Calculated properties

Mg2Mo2O8W (space group Cmc21, no. 36); r2SCAN with independent particles and HSE06's gap, at long wavelengths; long-wavelength birefringence in the independent-particle approximation: 0.574; n(0) (IPA): 2.46
BaGaHSi (space group P3m1, no. 156); r2SCAN with independent particles and r2SCAN's gap, at long wavelengths; long-wavelength birefringence in the independent-particle approximation: 0.497; n(0) (IPA): 3.73
InTe (space group P-3m1, no. 164); r2SCAN+rVV10 with independent particles and HSE06's gap, at long wavelengths; long-wavelength birefringence in the independent-particle approximation: 0.198; n(0) (IPA): 3.05
K2Cd(SeO3)2 (space group R-3m); r2SCAN with independent particles and HSE06's gap, at long wavelengths; long-wavelength birefringence in the independent-particle approximation: 0.143; n(0) (IPA): 1.77
LiIn2PS2 (space group I-4m2); r2SCAN+rVV10 with independent particles and HSE06's gap, at long wavelengths; long-wavelength birefringence in the independent-particle approximation: 0.016; n(0) (IPA): 2.46